Simulation summary

HSE06+D3 predicts that lead hafnium oxide (PbHfO3) (R-3, rhombohedral) has an enthalpy of formation of -2.56 eV/atom.

r²SCAN+U predicts that Ru4Cu3O12 (Im-3, cubic) has an absolute value of eQV_zz/h at the ruthenium nucleus of 10.4 MHz, a highest nuclear quadrupole resonance frequency of ruthenium of 3.11 MHz, an O-site Vzz of -9.23 ×10²¹ V/m², an asymmetry parameter η of the O EFG tensor of 0.39, an absolute value of eQV_zz/h at the oxygen nucleus of 5.71 MHz and a highest nuclear quadrupole resonance frequency of oxygen of 1.67 MHz.